Simulation summary

Na₃Au₃Sb₂ [#166] was studied in r2SCAN+rVV10, where its unit-cell volume (hexagonal axes) equals 588.0 Å³ and its number of atoms in the cell equals 24.